{"compound": "intermetallic Mn3Ga2Al2", "space_group": "C2/m", "method": "r²SCAN", "K_0 [GPa]": 99}
{"compound": "Mg16Co15PbGe16", "space_group": "I-42m", "method": "r²SCAN", "crystal density [g/cc]": 5.79, "signed distance to the hull of all other phases (positive above) [meV per atom]": 62, "cohesive energy of the solid [eV/atom]": 3.55, "total density of states (TDOS) at E_F [per eV per atom]": 0.45}
{"compound": "cubic diamond (carbon)", "system": "beryllium on a lattice site neighboring nitrogen on a lattice site (Be_C–N_C)", "method": "HSE06", "binding energy (p-type limit, E_F = E_v, > 0 is attractive) [eV]": 2.35, "binding energy (E_F = E_v + E_g/2, > 0 is attractive) [eV]": 4.29, "binding energy (n-type limit, E_F = E_c, > 0 is attractive) [eV]": 1.72, "binding energy (neutral defects, > 0 is attractive) [eV]": 5.69}
{"compound": "lanthanum gold oxide LaAuO2", "space_group": "Immm", "method": "r²SCAN", "formation energy per atom [eV/atom]": -2.35}
{"compound": "Sc2(CO3)3", "space_group": "R32", "method": "r²SCAN", "K_0 [GPa]": 44}
{"compound": "Ga2Cu2Se3S", "space_group": "C2", "system": "at 3 gigapascals", "method": "GW (G0W0@HSE06)", "calculated E_g [eV]": 1.71, "experiment": "CuGaS0.5Se1.5 (alloy, I-42d) at ambient pressure: optical gap = 1.67 eV (absorption)"}
{"compound": "MnP-type MoAs", "space_group": "Pnma", "method": "optPBE-vdW", "formation energy per atom [eV/atom]": -0.18}
{"compound": "intermetallic BaCuAl2", "space_group": "Cmcm", "method": "r²SCAN", "density of states at the Fermi energy [per eV per atom]": 0.47}